Calculated properties

Q: What does HSE06 give for CaMnO2 (P4/mmm, #123)?
A: The largest magnitude of the magnetisation integrated over one Mn-centred atomic sphere is 4.34 μ_B.

Q: What does r2SCAN give for HfTa2VC2 (Pm, #6) (cell parameters taken from TiTa2VC2)?
A: The near-Fermi-level density of states (DOS, window half-width ≈ 0.2 eV) is 0.319 states/eV per atom, the polarization-averaged intraband plasma energy is 3.540 eV and the mean ρ0 × λ over crystal directions is 18.46 10⁻¹⁶ Ω m².

Task: estimate the PBEsol result for Fe2CoPt2Ni3 (Pmmm, #47) (P = 16 GPa).
Answer: average volume per atom 11.2 A^3/atom

Q: What does r2SCAN with HSE06 band edges give for a vacancy on the aluminum sublattice (V(Al)) in cubic double perovskite strontium aluminum niobate (remark: further charges may be stable)?
A: The no. of unpaired electrons for defect charge +3 is 0.00, the no. of unpaired electrons for defect charge +2 is 1, the no. of unpaired electrons for defect charge +1 is 0.00 and the no. of unpaired electrons for defect charge -3 is 0.00.

Q: What does HSE06 give for a tungsten-for-vanadium substitution (W(V)) in Zr2TiVC4 (R3m, #160) (sublattice concentration 1/4)?
A: The near-Fermi-level density of states (DOS, window half-width ≈ 0.4 eV) is 0.201 states/eV per atom.

Q: What does r2SCAN give for La2PtP2 (P63/mmc)?
A: The L* is 68, the a* is -1, the CIE 1976 b* coordinate is 5 and the C* (CIELAB color) is 6.

Q: What does r2SCAN+U give for V3B7O13I (F-43c, #219) (temperature: 300)?
A: The four-phonon scattering fraction for heat-carrying modes at 300 K from the Boltzmann transport equation with r2SCAN+U is 6.1 % and the phonon mean free path at 50% cumulative lattice thermal conductivity at 300 K (BTE, r2SCAN+U) is 8.5 nm.

Task: estimate the r2SCAN result for Y3Ni4Zn4 (Immm, #71).
Answer: hyperbolic window width 0.00 eV and avg. Im ε_inter for λ from 800 to 2500 nm 52

In experiments on NaNO2 (Imm2), the bulk modulus is 21.9 GPa (single crystal, diamond-anvil single-crystal XRD).
Q: What does r2SCAN+D3, Reuss's bound, as under hydrostatic pressure give for ferroelectric sodium nitrite?
A: The bulk modulus is 31 GPa.

Task: estimate the r2SCAN result for CaGaSi (I41md, #109).
Answer: average QTAIM charge of Ca 1.37 e, average QTAIM charge of Ga -0.48 e and average QTAIM charge of Si -0.89 e

Task: estimate the r2SCAN result for TiCo3Ga2 (P4/mmm).
Answer: net magnetization 0.00 μ_B/atom

Task: estimate the PBEsol result for Ca4SnN4 (P-1, #2) (cell parameters taken from Ca4TiN4).
Answer: min. optical phonon freq. at Γ (imag. as negative) 85.23 1/cm

Task: estimate the r2SCAN with HSE06 band edges result for a vacancy on the copper sublattice (V(Cu)) in CuNbO3 (C2/m, #12) (Wyckoff site 4g, x = 0, y = 0.15, z = 0) (remark: further charges may be stable).
Answer: no. of unpaired electrons for defect charge 0 1 and no. of unpaired electrons for defect charge -1 0.00

Task: estimate the r2SCAN result for Y3Cu4P4O2 (I4/mmm, #139).
Answer: elastic stiffness C11 216 GPa, elastic stiffness C12 57.2 GPa, elastic stiffness C13 69.8 GPa, elastic stiffness C33 142 GPa, elastic stiffness C44 38.0 GPa and elastic stiffness C66 54.9 GPa

Task: estimate the HSE06 result for Sc2WO6 (P42/mnm, #136).
Answer: calculated Eg^dir 3.95 eV, calculated band gap in the presence of spin-orbit coupling 3.86 eV and calculated minimum direct band gap with spin-orbit coupling 3.86 eV

Task: estimate the r2SCAN+U result for the (210) surface of CoSb2O4 (P42/m) (ending in half a plane of Co over SbO2).
Answer: vertical relaxation of surface cobalt (negative towards the centre of the slab) -0.64 angstrom